- PdZrTe3 (P2_1/m, #11): r2SCAN+rVV10 mass density 7.03 g cm⁻³
- ordered Mg0.5Cd0.5S0.5Se0.5 (Pmc2_1, #26), (010)-oriented surface, slab thickness = 7.2 Å: HISS E_vac − E_VBM 7.06 eV
- Ba2CaRuSb3 (P1, #1): DFT (r2SCAN) mass density 5.62 g cm⁻³, ΔE vs. competing phases 80 meV atom⁻¹, E_coh per atom 3.82 eV/atom, density of states at the Fermi level 0.21 per eV per atom
- GeTe3 (Pmm2, #25): r2SCAN+rVV10 Ge–Te nearest-neighbor distance 2.83 Å, shortest Te–Te bond length 3.09 Å
- CaV5O7 (P2_1/m, #11): r2SCAN+U mean Bader effective charge QB of Ca 1.57 e, mean Bader effective charge QB of V 1.66 e, mean Bader effective charge QB of O -1.41 e
- titania(B), substitutional Tb impurity at the Ti site, 4i site, fractional coordinates 0.1, 0, 0.21, growth regime where this defect forms most readily: r2SCAN with HSE06 band edges E_form (EF at midgap) 1.98 eV
- Mg2Pd5Cu (Pbam, #55): DFT (r2SCAN) absorption cross section per unit volume of a small sphere in water from 400 to 700 nm 19 μm²/μm³, absorption cross section per unit volume of a small sphere in water from 700 to 1350 nm 5.8 μm²/μm³
- RbK2LaI6 (R3), neutral La-on-K antisite (site 1 of 2), 30-atom cell: DFT-PBEsol calculated E_LUMO − E_HOMO 0.043 eV
- ScIrGa (P-62m): DFT (r2SCAN) magnitude of the Ga quadrupole coupling constant 8.91 MHz, frequency of the uppermost Ga NQR line 4.46 MHz
- Cu2TiSe3 (C2/m, #12): DFT (r2SCAN) 44 component of the elastic stiffness tensor in Voigt notation 26.0 GPa, 55 component of the elastic stiffness tensor in Voigt notation 30.3 GPa, 66 component of the elastic stiffness tensor in Voigt notation 23.0 GPa, 15 component of the elastic stiffness tensor in Voigt notation 16.9 GPa, 25 component of the elastic stiffness tensor in Voigt notation 10.3 GPa, 35 component of the elastic stiffness tensor in Voigt notation 11.7 GPa
- MgIn4Sn (P-6m2, #187): DFT (r2SCAN) total DOS at the Fermi energy calculated with SOC 0.45 per eV per atom
- La4Al4SeS (C2/m): SevenNet-l3i5 (machine-learned potential) average volume per atom 26.3 A^3/atom
- Ru7Mn3 (P3m1, #156): optB88-vdW DOS within ~0.2 eV of EF 1.023 states/eV per atom
- LiBi3O4Cl2 (Amm2): DFT (r2SCAN) E_hull 6 meV atom⁻¹, E_coh per atom 3.78 eV/atom, mass density 7.05 g cm⁻³, DFT+SOC formation energy -1.406 eV/atom
- NiSeO3·2H2O (P21/c): r2SCAN+U E_form -1.11 eV/atom [experiment: formation enthalpy -275 kcal/mol for NiSeO3(H2O)2 (298 K, crystalline form)]
- Ca2Pd3AgGe4 (P-4m2): DFT (r2SCAN) Pd–Ge nearest-neighbor distance 2.45 Å, Ag–Ge nearest-neighbor distance 2.57 Å, Ca–Ge nearest-neighbor distance 3.29 Å
- FrNi(SeO4)2 (P-1, #2): r2SCAN+U shifted to the HSE06 gap calculated absorption onset energy minus bandgap 0.10 eV, E_onset (direct absorption, α = 10/μm) 2.54 eV, α_dir(589 nm) 0.00 per μm, maximum theoretical PV efficiency for a 0.5-micrometer-thick absorber (direct absorption only) 13.7 %
- MgZn2TeO6 (C2/c, #15): DFT (r2SCAN) (remark: without LO-TO splitting) highest Γ-point phonon frequency 735 cm-1
- AgInSeS (Cc), Sn on In's site, in the growth that favours it most: r2SCAN+rVV10 with HSE06 band edges (remark: further charges may be stable) formation energy at the VBM for charge state +1 -0.33 eV, formation energy at the VBM for charge state -1 2.41 eV
- ordered SrMg0.5Zn1.5 (Imm2, #44): DFT (r2SCAN) per-atom electron population of the occupied Zn(3d) states 10, centre of gravity of the occupied Zn 3d states with respect to the Fermi energy -7.35 eV
- RbGaC2O6 (R-3, #148): r2SCAN+D3(BJ) E_form -1.80 eV/atom
- SnS (Cmc21), electrons: HSE06+SOC maximum S²σ/τ at 300 K 15 ×10¹⁰ W/(m K² s), maximum S²σ/τ at 600 K 54 ×10¹⁰ W/(m K² s), maximum S²σ/τ at 900 K 100 ×10¹⁰ W/(m K² s)
- MgZrNiCu (F-43m, #216): DFT (r2SCAN) 11 component of the elastic stiffness tensor in Voigt notation 169 GPa, 12 component of the elastic stiffness tensor in Voigt notation 93.7 GPa, 44 component of the elastic stiffness tensor in Voigt notation 54.3 GPa
- In2GaAlSb4 (P-4m2), Tl substituting for In (site 2 of 3), 1 in 8: DFT (LDA) calculated E_LUMO − E_HOMO 0.000 eV
- Ca6Co5O15 (C2, #5): r2SCAN+U E_hull 35 meV atom⁻¹, mass density 4.39 g cm⁻³
- cubic Y2O3 (Ia-3, #206), complex formed by a Hf substitutional on Y and a Ca substitutional on Y (Hf_Y–Ca_Y): hybrid DFT (HSE06) association energy for Ca_Y^{×} + Hf_Y^{•} → (Ca_Y–Hf_Y)^{•} (> 0 is attractive) 0.17 eV, association energy for Ca_Y′ + Hf_Y^{•} → (Ca_Y–Hf_Y)^{×} (> 0 is attractive) 0.37 eV, association energy for Ca_Y′ + Hf_Y^{×} → (Ca_Y–Hf_Y)′ (> 0 is attractive) 0.15 eV
- GaAl2P3 (Imm2, #44): PET-OMAD-S (machine-learned potential) bulk modulus B0 81 GPa
- a-S7Sn8Te85: r2SCAN+rVV10 (remark: a learned potential made the glass; this method failed its lab check; its conductivities tend to be low) κAF at 100 K 0.140 W/m-K, κAF at 150 K 0.144 W/m-K, κAF at 200 K 0.146 W/m-K, κAF at 250 K 0.147 W/m-K, κAF at 400 K 0.148 W/m-K, κAF at 500 K 0.148 W/m-K
- La3Pd4Ga7 (C2/m, #12): DFT (r2SCAN) E_form -0.79 eV/atom
- C10H8BI2N2 (P-1, #2): rVV10 (remark: without LO-TO splitting) highest Γ-point phonon frequency 3125 cm-1
- MgNi4H5 (I4/m, #87): DFT (r2SCAN) rigidity modulus 55 GPa, Young's modulus E 148 GPa
- Ta(100) contact on Ca4As2O(001): r2SCAN+rVV10 with HSE06 band edges (remark: this method failed a lab check: a barrier's change between two metals on one substrate) n-type Schottky barrier -0.14 eV, p-type Schottky barrier 2.00 eV